First-principles data

We ran MACE-MPA-0+D3(BJ) (machine-learned potential) on Cd8S4Se3Te in Pm and found that its volume of the conventional unit cell is 443.7 Å³ and its number of atoms in the cell is 16. When monoclinic Ba2SrTi3O9 in Pm is calculated with r²SCAN, the cell volume V is 189.8 Å³ and the number of formula units Z is 1. When inverse perovskite Sr3PbO is calculated with TM, the volume of the conventional unit cell (5 atoms) is 137.2 Å³. When monoclinic Y4GeTe4 in C2/m is calculated with r2SCANh, the unit-cell volume (18 atoms) is 570.6 Å³ and the volume per atom is 31.70 Å³. When monoclinic NiAuSn6 in C2/m is calculated with r²SCAN, the unit cell volume is 826.5 Å³ and the number of atoms in the cell is 32. When Mo3Ru2Ni in P-6m2 is calculated with r2SCAN+rVV10, the cell volume (6 atoms) is 83.93 Å³. When monoclinic Fe5Co2Ni3 in P2/m is calculated with GGA-PBEsol, the volume of the conventional unit cell (Z = 1) is 107.7 Å³. We ran SevenNet-l3i5 (machine-learned potential) on hexagonal RhCo in P-6m2 and found that its volume of the unit cell (2 atoms) is 25.11 Å³. When PbOs2O6 in R-3m is calculated with r²SCAN, the unit cell volume (hexagonal axes, Z = 9) is 1016 Å³ and the volume per atom is 12.54 Å³. We ran GGA-PBE on Ba3Mg4Cd2Sb6 in P-3m1 and found that its volume of the conventional unit cell is 495.1 Å³ and its number of atoms in the cell is 15. When orthorhombic Zr2TaGe6 in C222 is calculated with r²SCAN, the volume of the conventional unit cell (18 atoms) is 311.7 Å³ and the volume per atom is 17.32 Å³. We ran optB88-vdW on rhombohedral GeBiSbTe4 in R3m and found that its volume of the conventional unit cell (hexagonal axes) is 714.2 Å³, its number of formula units Z is 3 and its volume per atom is 34.01 Å³.